compound  space group  functional  remark  largest local moment [μB]  magnetisation μ_0M [T]  Fermi-level spin polarization magnitude [%]  energy change from FM to the most stable non-FM ordering [meV per magnetic atom]
Gd3Ru  #62  r²SCAN  the magnetic order is undecided  7.19  2.41  2  3